Simulation summary

TaZnAgO4 (space group No. 82); DFT-PBEsol; cell volume per atom 16 Å3/atom